DFT results

crystal	symmetry	functional	result
Al2Sc2YN5	No. 166	GGA-PBEsol	unit cell volume (hexagonal axes, Z = 3) 319.3 Å³
InAu2	No. 194	r²SCAN	conventional cell volume 114.8 Å³; number of atoms in the cell 6; volume per atom 19.14 Å³
SiAsCl	No. 31	rev-vdW-DF2	unit cell volume (Z = 4) 290.8 Å³
BaCaPd4Zn4	Cmmm	HSE	unit cell volume (20 atoms) 408.9 Å³; volume per atom 20.44 Å³
SnCu6	No. 11	r²SCAN	unit cell volume (Z = 6) 560.7 Å³
InPd2Sr	No. 51	GGA-PBEsol	unit-cell volume 176.5 Å³; number of atoms in the cell 8
Ir	I4/mmm	HSE	unit-cell volume (2 atoms) 29.10 Å³
TiRhCu2	I4/mmm	GGA-PBEsol	unit cell volume (8 atoms) 102.2 Å³
ThAu2Zn2	I4/mmm	GGA-PBEsol	unit cell volume (Z = 2) 197.6 Å³
Cu3Pt	Pm-3m	GGA-PBEsol	unit-cell volume (4 atoms) 49.08 Å³; volume per atom 12.27 Å³
PtLi2Na4As4	No. 128	r²SCAN+rVV10	unit cell volume (Z = 2) 400.2 Å³
Ag2TiSeTe2	Cmc21	r²SCAN	unit cell volume 704.5 Å³; number of formula units Z 4; volume per atom 29.35 Å³
Mg3AuIn2	P4/mmm	MACE-MPA-0 (machine-learned potential)	cell volume V (6 atoms) 129.7 Å³
Bi2Nb3Ti3	No. 155	r²SCAN	volume of the conventional unit cell (hexagonal axes) 453.1 Å³; number of atoms in the cell 24
Y2Pt3Si	R-3m	OFR2	volume of the unit cell (hexagonal axes) 318.9 Å³; number of atoms in the cell 18; volume per atom 17.71 Å³
MnNiBi2O6	No. 87	GGA-PBE	unit cell volume (20 atoms) 232.0 Å³